[PBEsol+DMFT] Zr2Ni4GaSb in P-3m1: γ = 12.176 mJ/(mol K²)
[PBEsol+DMFT] B4Cr in Immm, No. 71: γ = 1.295 mJ/(mol K²)
[r2SCAN+rVV10] Ta2PdSe2S4 in C2/m: formation energy relative to the convex hull = 0.0 meV atom⁻¹, cohesive energy per atom = 5.24 eV per atom, electronic DOS g(E_F) = 0.15 per eV per atom, unrenormalized Sommerfeld coefficient γ_0 = 3.24 mJ/(mol K²), density = 6.83 g/cm3, energy of formation including the spin-orbit interaction = -0.921 eV per atom
[r2SCAN+U] olivine-type AsLiNiO4: vibrational contribution to the entropy at 50 K = 4.9 J/(mol K), vibrational contribution to the entropy at 100 K = 25.9 J/(mol K), vibrational contribution to the entropy at 200 K = 77.7 J/(mol K), vibrational contribution to the entropy at 298 K = 123.2 J/(mol K), vibrational contribution to the entropy at 600 K = 225.4 J/(mol K), vibrational contribution to the entropy at 1000 K = 309.4 J/(mol K)